crystal, space group, system, theory, result
MnTe₇Y₂, No. 63, "wavelength: 633, thickness: 10", "r²SCAN+rVV10, for the best-conducting or the mean polarisation", lowest plasmon energy ħω_p (highest-conductivity or averaged polarization) 2.20 eV
HfNb₂Ta₈, No. 12, -, r2SCAN meta-GGA, imaginary dielectric function ε_2 (interband only) at 3 eV 15; imaginary dielectric function ε_2 (interband only) at 5 eV 18
AlGaMgSe₂Te₂, No. 1, -, r²SCAN+rVV10 shifted to the HSE06 gap, calculated absorption edge offset above E_g 0.17 eV; photon energy hν at the 10 per micron onset of direct absorption 3.10 eV; direct absorption coefficient at 589 nm 0.00 per μm; η_max of an ideal 0.5 μm thick solar cell (direct transitions only) 6.9 %
BiCm3O7, Cmcm, -, r2SCAN meta-GGA, distance to the convex hull 5 meV atom⁻¹; atomization energy per atom 5.82 eV/atom; density 10.73 g/cc; total magnetic moment 0.00 μB per formula unit; ΔH_f (incl. SOC) -2.711 eV/atom
Mg3Hf5N8, R-3m, -, r2SCAN meta-GGA, density 9.95 g/cc; energy relative to competing phases 20 meV atom⁻¹; atomization energy per atom 6.44 eV/atom; N(E_F) 0.13 per eV per atom
C13H10N2O, P21, -, r²SCAN+rVV10 shifted to the HSE06 gap, n(589 nm) at 28° from the a axis 1.60; principal refractive index at 589 nm (axis inclined 31° to c) 2.09; refractive index for 589 nm light polarised parallel to the b-axis 2.39
CuZn(110) on a Hf-terminated SrHfO₃(010) substrate, -, -, r²SCAN+rVV10, vertical distance across the interface 2.26 angstrom
Au₂GeSrZn, No. 44, -, r2SCAN meta-GGA, average QTAIM charge of Sr 1.47 e; average QTAIM charge of Au -0.77 e; average QTAIM charge of Zn 0.24 e; average QTAIM charge of Ge -0.17 e